First-principles data

formula & space group & system & theory & remark & result \\
\hline
CoNiPt & P21/m & - & r²SCAN & - & Ni quadrupolar coupling magnitude 2.55 MHz; highest Ni NQR frequency 1.32 MHz \\
cubic ordered Mg$_{0.125}$Cd$_{0.875}$Te & F$\bar{4}$3m & - & r2SCAN and r2SCAN+rVV10 & signs depend on the cell's orientation & electronic contribution to the Pockels coefficient r$_{41}$ -4.38 pm/V \\
monoclinic BiLaNa$_{2}$S$_{3}$Te & Pm & - & r²SCAN & - & mean bond length at the Te site for 6-fold coordination 3.139 Å; mean bond length at the S site for 6-fold coordination 2.969 Å \\
tetragonal AgBa$_{4}$Pt & P4/mmm & - & r²SCAN & - & volume-specific absorption cross-section σ$_{abs}$/V of a small sphere in H₂O (400–700 nm) 34 μm²/μm³; volume-specific absorption cross-section σ$_{abs}$/V of a small sphere in H₂O (700–1350 nm) 7.4 μm²/μm³ \\
tetragonal CaHMgP & P4/nmm & - & r²SCAN & - & hole effective mass m$_{h}$* harmonically averaged over directions 0.860 m_e \\
monoclinic BNiO$_{5}$Sb & C2/c & - & r2SCAN+U & - & relative change in magnetic moment per unit volumetric strain, (dM/M)/(dV/V) -0.03; bulk modulus 156 GPa \\
monoclinic Ag$_{3}$Cl$_{2}$F$_{6}$Fe & C2/m & - & r2SCAN+U & - & Ag 4d electron count per atom (filled states) 9.6; silver 4d band centre (filled states only, Fermi level at zero) -2.61 eV; Fe 3d electron count per atom (filled states) 5.5; iron 3d band centre (filled states only, Fermi level at zero) -6.29 eV; Cl 3p electron count per atom (filled states) 5.4; chlorine 3p band centre (filled states only, Fermi level at zero) -3.10 eV \\
YRuSi & Pnma & - & r²SCAN & - & highest lattice vibrational frequency 360 cm⁻¹; average phonon frequency 196 cm⁻¹; θ$_{D}$ (from mean phonon frequency) 376 K; largest phonon band gap 51 cm⁻¹; zero-point energy (ZPE) 36.4 meV/atom; mass-specific isochoric heat capacity at 298 K 0.315 J/g·K \\
monoclinic Ag$_{3}$Al$_{2}$Zn$_{7}$ & P2/m & - & r²SCAN & - & real relative permittivity (n² − k²) at 633 nm -29; ε$_{2}$ at 633 nm 30 \\
Ta5Rh4Pt & P4/mmm & (110) surface, 6.0 Å film & r²SCAN & - & mean NN distance 2.682 Å; slab thickness between the outermost nuclei 3.999 Å; shortest interatomic distance d$_{min}$ 2.608 Å \\
tetragonal AgAl$_{4}$Ga$_{2}$La & P4/mmm & - & r²SCAN & - & orbital-resolved DOS at E$_{F}$ for La 5d (eV⁻¹ per La atom) 0.31; orbital-resolved DOS at E$_{F}$ for La 4f (eV⁻¹ per La atom) 0.15; orbital-resolved DOS at E$_{F}$ for Ag 4d (eV⁻¹ per Ag atom) 0.040; orbital-resolved DOS at E$_{F}$ for Ga 4s (eV⁻¹ per Ga atom) 0.030; orbital-resolved DOS at E$_{F}$ for Ga 4p (eV⁻¹ per Ga atom) 0.18; orbital-resolved DOS at E$_{F}$ for Al 3p (eV⁻¹ per Al atom) 0.15 \\
Y/Ga$_{2}$AsP(001) interface & - & - & r²SCAN & - & energy per unit interface area -3.61 J/m² \\
monoclinic CoF$_{8}$H$_{2}$Na$_{2}$ & C2/m & - & r2SCAN+U & - & ΔE$_{hull}$ 0.0 meV/atom; D$_{calc}$ 3.13 g/cm³ \\
Rb2La2SSe3 & P3m1 & - & vdW-DF-cx & - & hole effective mass m$_{h}$* harmonically averaged over directions 0.822 m_e \\
monoclinic Nb$_{12}$O$_{33}$W & - & - & r²SCAN & - & frequency of the strongest IR mode 737 cm⁻¹; infrared intensity I$_{IR}$ of the strongest IR-active phonon 14228 km/mol; sum of IR intensities 106592 km/mol; highest infrared-active longitudinal optical mode frequency 1008 cm⁻¹ \\
monoclinic CuFNaO$_{4}$S & C2/c & - & r2SCAN+U & - & formation energy per atom -1.77 eV/atom \\